{"compound": "non-crystalline TiO₂-PbO-Nb₂O₅-SiO₂ (31.1 mol% PbO, 21.1 mol% SiO₂ and 11.1 mol% Nb₂O₅, balance TiO₂)", "method": "r²SCAN+rVV10", "remark": "a learned potential made the glass; the cells have voids", "mean Z*_Nb [e]": 5.77, "mean Z*_O [e]": -2.38, "mean Z*_Pb [e]": 3.12, "mean Z*_Si [e]": 3.73, "mean Z*_Ti [e]": 4.67}